{"compound": "RbGeH2", "space_group": "No. 5", "method": "r2SCAN+rVV10", "⟨V_Bader⟩(Rb) [Å^3]": 30.2, "⟨V_Bader⟩(Ge) [Å^3]": 32.6, "⟨V_Bader⟩(H) [Å^3]": 12.7}
{"compound": "TaFe2Ru intermetallic", "space_group": "No. 216", "method": "r2SCAN meta-GGA", "⟨V_Bader⟩(Ta) [Å^3]": 13.3, "⟨V_Bader⟩(Fe) [Å^3]": 12.0, "⟨V_Bader⟩(Ru) [Å^3]": 17.6}
{"compound": "LaMgAg intermetallic", "space_group": "No. 187", "method": "r2SCAN meta-GGA", "⟨V_Bader⟩(La) [Å^3]": 27.1, "⟨V_Bader⟩(Mg) [Å^3]": 14.2, "⟨V_Bader⟩(Ag) [Å^3]": 36.3}
{"compound": "ω-Nb", "space_group": "P6/mmm", "method": "r2SCAN meta-GGA", "⟨V_Bader⟩(Nb) [Å^3]": 18.4}